DFT results

Boltzmann equation in PET-MAD, on a structure that the potential relaxed and DFT didn't gives SrGa2As2O7 (space group Pnma) (temperature: 300) an orientationally averaged κph at T = 300 K from the BTE with MLIP force constants of 1.34 W/(m K), a largest eigenvalue of the κl tensor at 300 K (MLIP + BTE) of 1.48 W/(m K), a min. principal κL (300 K, BTE, MLIP) of 1.22 W/(m K), a MLIP-based Boltzmann-transport lattice thermal conductivity anisotropy (highest/lowest direction) at 300 K of 1.21, a κL,avg (300 K, isotopically pure, BTE, MLIP) of 1.34 W/(m K) and a mean frequency-normalised phonon linewidth at 300 K from MLIP-based Boltzmann transport of 2.81 %.
r²SCAN+U predicts that CoFe2V3(PO4)6 (space group P1) has an avg. Bader charge (Co) of 1.53 e, an avg. Bader charge (Fe) of 1.59 e, an avg. Bader charge (V) of 2.32 e, an avg. Bader charge (P) of 3.90 e and an avg. Bader charge (O) of -1.46 e.